Simulation summary

compound	space group	theory	remark	result
RbCu$_{2}$H$_{3}$Se$_{2}$O$_{10}$	C2/m, No. 12	r2SCAN+U	-	E_above_hull 0.0 meV atom⁻¹; volumetric mass density 4.12 g/cm^3
monolayer GeS on NbN(100)	-	r2SCAN+rVV10	the sheet didn't stay whole	monolayer–substrate separation 2.61 Å; contact work function 3.21 eV; change in vacuum level upon adsorption of the 2D material 0.643 eV
Al0.875Ga0.125P/Al0.5625Ga0.4375P on AlP(001)	-	HSE06 + SOC	-	electron barrier from Al$_{0.875}$Ga$_{0.125}$P into Al$_{0.5625}$Ga$_{0.4375}$P 0.166 eV; hole barrier from Al$_{0.875}$Ga$_{0.125}$P into Al$_{0.5625}$Ga$_{0.4375}$P -0.192 eV; theoretical energy gap of Al$_{0.875}$Ga$_{0.125}$P 2.240 eV; theoretical energy gap of Al$_{0.5625}$Ga$_{0.4375}$P 2.214 eV
Ti$_{4}$C$_{2}$SeS	P$\bar{6}$m2, No. 187	DFT-r2SCAN	-	density of states at the Fermi level 0.25 per eV per atom